DFT results

- HfPdNiAl (space group P63mc): SOGGA cell volume V (8 atoms) 121.6 Å³
- CuAgHgSiS4 (space group I-4): LDA cell volume V (Z = 2) 313.5 Å³, volume per atom 19.59 Å³
- B1 VC: PBEsol cell volume V (Z = 4) 69.72 Å³
- KCuU2V2O12 (space group P21/c): r2SCANh cell volume V (Z = 2) 651.2 Å³
- InAlN2 (space group P3m1): PW91 cell volume V 215.5 Å³, number of formula units Z 4, volume per atom 13.47 Å³
- CaTiF6 (space group Fm-3m): r²SCAN cell volume V 559.7 Å³, number of atoms in the cell 32
- PbZr3O2 (space group Pc): r2SCAN+rVV10 cell volume V 1242 Å³, number of atoms in the cell 72
- HfSnS4 (space group I41/a): PBE cell volume V 510.8 Å³, number of formula units Z 4
- Pb5Si3Ge2 (space group Cm): HSE06 cell volume V 604.2 Å³, number of formula units Z 2
- Hf2TiZrS8 (space group P2/m): MACE-MPA-0+D3(BJ) (machine-learned potential) cell volume V (12 atoms) 252.5 Å³
- SrSnP (space group P4/nmm): PBEsol cell volume V 165.8 Å³, number of atoms in the cell 6
- ordered AlSb0.875As0.125 (space group Fmm2): r²SCAN cell volume V (64 atoms) 1832 Å³, volume per atom 28.63 Å³
- HfNi3 (space group Pmmn): r2SCAN+rVV10 cell volume V (8 atoms) 100.5 Å³, volume per atom 12.56 Å³
- HfZrPtS6 (space group Cm): r2SCAN+rVV10 cell volume V 384.6 Å³, number of atoms in the cell 18, volume per atom 21.37 Å³
- Ti3CoBi (space group P21/m): PET-OMat-S (machine-learned potential) cell volume V 182.9 Å³, number of formula units Z 2
- BaCaZn2Sn2 (space group Imm2): PET-OMat-S (machine-learned potential) cell volume V 698.0 Å³, number of atoms in the cell 24